formula, space group, case, theory, remark, result
Y4Zr3O12, P-1, p-type transport, r2SCAN + spin-orbit coupling, -, Seebeck coefficient S at room temperature and doping concentration 1e+18 cm⁻³ 713 uV/K; Seebeck coefficient S at room temperature and doping concentration 1e+19 cm⁻³ 515 uV/K; Seebeck coefficient S at room temperature and doping concentration 1e+20 cm⁻³ 320 uV/K; Seebeck coefficient S at room temperature and doping concentration 1e+21 cm⁻³ 144 uV/K
In6WO12, R-3, p-type transport, HSE06 + spin-orbit coupling, "The holes are so heavy that they may hop rather than move in bands, which the calculation assumes", Seebeck coefficient S at room temperature and doping concentration 1e+18 cm⁻³ 785 uV/K; Seebeck coefficient S at room temperature and doping concentration 1e+19 cm⁻³ 587 uV/K; Seebeck coefficient S at room temperature and doping concentration 1e+20 cm⁻³ 389 uV/K; Seebeck coefficient S at room temperature and doping concentration 1e+21 cm⁻³ 197 uV/K
cadmium(II) selenide, R3m, CB electrons, r2SCAN + spin-orbit coupling, -, Seebeck coefficient S at room temperature and doping concentration 1e+18 cm⁻³ -206 uV/K; Seebeck coefficient S at room temperature and doping concentration 1e+19 cm⁻³ -68 uV/K
ordered Sn0.875Ge0.125O2, Immm, p-type transport, HSE06 + spin-orbit coupling, -, Seebeck coefficient S at room temperature and doping concentration 1e+18 cm⁻³ 546 uV/K; Seebeck coefficient S at room temperature and doping concentration 1e+19 cm⁻³ 349 uV/K; Seebeck coefficient S at room temperature and doping concentration 1e+20 cm⁻³ 165 uV/K; Seebeck coefficient S at room temperature and doping concentration 1e+21 cm⁻³ 48 uV/K
1:2 ordered perovskite barium magnesium niobium oxide, -, p-type transport, HSE06 + spin-orbit coupling, -, Seebeck coefficient S at room temperature and doping concentration 1e+18 cm⁻³ 738 uV/K; Seebeck coefficient S at room temperature and doping concentration 1e+19 cm⁻³ 540 uV/K; Seebeck coefficient S at room temperature and doping concentration 1e+20 cm⁻³ 344 uV/K; Seebeck coefficient S at room temperature and doping concentration 1e+21 cm⁻³ 159 uV/K
AuSnAs, C2, electrons, HSE06 + spin-orbit coupling, -, Seebeck coefficient S at room temperature and doping concentration 1e+18 cm⁻³ -347 uV/K; Seebeck coefficient S at room temperature and doping concentration 1e+19 cm⁻³ -241 uV/K; Seebeck coefficient S at room temperature and doping concentration 1e+20 cm⁻³ -121 uV/K; Seebeck coefficient S at room temperature and doping concentration 1e+21 cm⁻³ -41 uV/K
double perovskite Sr2CdWO6, P2_1/c, p-type transport, r2SCAN + spin-orbit coupling, -, Seebeck coefficient S at room temperature and doping concentration 1e+18 cm⁻³ 691 uV/K; Seebeck coefficient S at room temperature and doping concentration 1e+19 cm⁻³ 496 uV/K; Seebeck coefficient S at room temperature and doping concentration 1e+20 cm⁻³ 317 uV/K; Seebeck coefficient S at room temperature and doping concentration 1e+21 cm⁻³ 167 uV/K
SrCaGe, Pnma, CB electrons, r2SCAN + spin-orbit coupling, "The undoped crystal's own electrons and holes change the coefficient by 10 μV/K or more up to 10¹⁸ per cm³ at 900 K, and the second set's often at heavier doping and lower temperature too. Those values hang on the gap, and on giving electrons and holes the same relaxation time. r2SCAN usually makes a gap too narrow", Seebeck coefficient S at room temperature and doping concentration 1e+18 cm⁻³ -369 uV/K; Seebeck coefficient S at room temperature and doping concentration 1e+19 cm⁻³ -181 uV/K; Seebeck coefficient S at room temperature and doping concentration 1e+20 cm⁻³ -54 uV/K; Seebeck coefficient S at room temperature and doping concentration 1e+21 cm⁻³ -44 uV/K
CaZrN2, R-3m, p-type transport, HSE06 + spin-orbit coupling, -, Seebeck coefficient S at room temperature and doping concentration 1e+18 cm⁻³ 455 uV/K; Seebeck coefficient S at room temperature and doping concentration 1e+19 cm⁻³ 267 uV/K; Seebeck coefficient S at room temperature and doping concentration 1e+20 cm⁻³ 112 uV/K; Seebeck coefficient S at room temperature and doping concentration 1e+21 cm⁻³ 35 uV/K
antifluorite dirubidium telluride, -, CB electrons, HSE06 + spin-orbit coupling, -, Seebeck coefficient S at room temperature and doping concentration 1e+18 cm⁻³ -344 uV/K; Seebeck coefficient S at room temperature and doping concentration 1e+19 cm⁻³ -160 uV/K; Seebeck coefficient S at room temperature and doping concentration 1e+20 cm⁻³ -44 uV/K
MgZnTe2, Pmn21, holes, r2SCAN + spin-orbit coupling, -, Seebeck coefficient S at room temperature and doping concentration 1e+18 cm⁻³ 487 uV/K; Seebeck coefficient S at room temperature and doping concentration 1e+19 cm⁻³ 296 uV/K; Seebeck coefficient S at room temperature and doping concentration 1e+20 cm⁻³ 134 uV/K; Seebeck coefficient S at room temperature and doping concentration 1e+21 cm⁻³ 35 uV/K
SrBi2O6, P-31m, CB electrons, HSE06 + spin-orbit coupling, -, Seebeck coefficient S at room temperature and doping concentration 1e+18 cm⁻³ -382 uV/K; Seebeck coefficient S at room temperature and doping concentration 1e+19 cm⁻³ -193 uV/K; Seebeck coefficient S at room temperature and doping concentration 1e+20 cm⁻³ -59 uV/K